First-principles data

At the hybrid DFT (HSE06) level, Sn2IF3 (Cmcm) shows an ε_∞ of 4.39, an optical refractive index of 2.10, an optical anisotropy Δn of 0.220, a reflectance in the transparent region below the gap of 0.125 and an electronic polarizability volume of 17.5 Å³ per formula unit.